formula  space group  case  method  remark  result
ScZrCuZn  P4mm  -  TM  -  mean density of states in a window of roughly ±0.2 eV centred on EF 1.047 states/eV per atom; Fermi-surface average of vF 2.152 10⁵ m/s; spin polarisation of the electronic states near the Fermi level 5.32 %; largest single-site spin moment (m_max) 0.217 μB
orthorhombic tantalum hemicarbide (Ta₂C)  Pnma  -  r2SCAN  -  pressure coefficient of the highest-frequency mode 3.1 cm-1/GPa; mode gamma of the highest-energy phonon 1.21; minimum phonon Gruneisen parameter with a low-frequency cutoff of 50 cm-1 1.1; elastic bulk modulus 274 GPa
monoclinic IrTeSe₄  C2/m  -  r²SCAN+rVV10  -  elastic shear modulus 25.5 GPa; Young's modulus 64.4 GPa; Poisson ratio (ν) 0.26; crystal density 7.65 g/cm3; B 33.3 GPa; universal elastic anisotropy index 3.9
monoclinic C₃H₆IN₃S₂  C2/c  -  r²SCAN+rVV10  -  average Bader charge of C 0.68 e; average Bader charge of H 0.36 e; average Bader charge of N -1.31 e; average Bader charge of S 0.21 e; average Bader charge of I -0.70 e
triclinic MnC₆H₂O₄N₂·2H₂O  P1̄  -  r²SCAN+rVV10 shifted to the HSE06 gap  -  real part of the refractive index at 589 nm with the electric field 47° off the a axis 1.58; n(589 nm) at 25° from c 1.87; n (λ = 589 nm, E at 41° to b) 1.93
tetragonal YScIr₂  P4/mmm  (1 0 0) surface, outermost layer half a layer of YSc, subsurface 2 Ir  r2SCAN  -  electron work function 2.46 eV
orthorhombic dicalcium stannide (Ca₂Sn)  Pnma  holes  r²SCAN+SOC  The undoped crystal's own electrons and holes change the coefficient by 10 μV/K or more up to 10¹⁹ per cm³ at 600 K and up to 10²⁰ at 900 K, and the second set's often at heavier doping and lower temperature too. Those values, of which some even have their sign reversed, hang on the gap, and on giving electrons and holes the same relaxation time. r2SCAN usually makes a gap too narrow. HSE06 gives these bands a gap of 0.37 eV  maximum power factor divided by relaxation time at room temperature 4.1 ×10¹⁰ W/(m K² s); maximum power factor divided by relaxation time at 600 K 9.7 ×10¹⁰ W/(m K² s); maximum power factor divided by relaxation time at 900 K 14 ×10¹⁰ W/(m K² s)
rhombohedral Sc₂CS  R3̄m  -  r2SCAN  -  average Bader charge of Sc 1.78 e; average Bader charge of C -2.15 e; average Bader charge of S -1.40 e